Nb6Cu3Ag (Amm2), -0.75% biaxial strain in the (010) plane / r2SCAN / lattice constant a: 4.654 Å / lattice constant b: 4.718 Å / lattice constant c: 14.60 Å / density: 8.864 g/cm³ / mean distance to the nearest neighbour: 2.715 Å / shortest distance from Ag to its first shell of neighbours: 2.641 Å